Computed values

In3Ga4AlAs8 (Pm) by GGA-PBE => cell volume 412.7 Å³, number of formula units Z 1
YNbO4 (P2/c, No. 13) by GGA-PBEsol => conventional cell volume (12 atoms) 144.3 Å³, volume per atom 12.02 Å³
Cd2HfSnO6 (I4/m, No. 87) by GGA-PBE => unit cell volume 259.0 Å³, number of formula units Z 2, volume per atom 12.95 Å³
C14 Laves phase TiFe2 (P63/mmc) by GGA-PBE (remark: doubtful) => unit-cell volume 152.4 Å³, number of formula units Z 4
SnGeSiO6 (P2, No. 3) by rigid-ion Morse (force field) => volume of the unit cell (9 atoms) 161.9 Å³
SnCd3SSe3 (R3m, No. 160) by r²SCAN => unit-cell volume (hexagonal axes) 559.1 Å³, number of formula units Z 3, volume per atom 23.30 Å³
YCu16In8B7Se32 (P-4, No. 81) by r2SCANh => volume of the unit cell 1353 Å³, number of atoms in the cell 64
Hf4Zr8C8S5 (P-6m2, No. 187) by r²SCAN => unit-cell volume 371.2 Å³, number of atoms in the cell 25, volume per atom 14.85 Å³
BiO(IO3) (Pca21) by B3LYP => volume of the conventional unit cell (24 atoms) 391.0 Å³
Y2BiO3Br3 (P4/nmm, No. 129) by r2SCAN+rVV10 => cell volume 367.0 Å³, number of formula units Z 2
MnB2 (P6/mmm, No. 191) by MACE-MPA-0 (machine-learned potential) => cell volume V 21.43 Å³, number of atoms in the cell 3, volume per atom 7.145 Å³
LiPbAlBi2 (Pmmm, No. 47) by GGA-PBEsol => volume of the unit cell 161.7 Å³, number of atoms in the cell 5
Ca4In4Sb3As (R3m) by GGA-PBEsol => unit cell volume (hexagonal axes) 1064 Å³, number of formula units Z 3
MgZnTe2 (Pna21) by PBEsol+D3(BJ) => unit cell volume 482.8 Å³, number of formula units Z 4, volume per atom 30.18 Å³
CrB6H16 (P-1, No. 2) by r2SCAN+rVV10 => unit-cell volume 185.2 Å³, number of formula units Z 1
CaIn2O4 (Pnma, No. 62) by HSE => conventional cell volume (Z = 4) 351.4 Å³, volume per atom 12.55 Å³